Calculated properties

Q: What does DFT (r2SCAN) give for Mg4SSe3 [Pm-3m]?
A: The energy of mixing from MgS and MgSe in the Fm-3m structure is 16.05 meV/atom.

Q: What does DFT (r2SCAN) give for Ba3CuO5Sr [Cmcm]?
A: The energy of formation is -2.42 eV per atom.

Q: What does time-dependent LDA give for rock-salt europium sulfide?
A: The main peak of electron energy loss by TDDFT is 13.7 eV.

Q: What does r²SCAN+rVV10 give for Tl2CuMnFeS4 [P4222]?
A: The largest atomic moment is 3.86 μB, the magnetisation is 0.00 T and the lead of parallel spins over the best other order is -307 meV per magnetic atom.